DFT results

RbNa5As2 (space group Immm), -1% biaxial strain in the (010) plane | DFT-HSE06 | longest distance from Rb to its first shell of neighbours: 3.787 Å | strain normal to the (010) plane: 0.325 %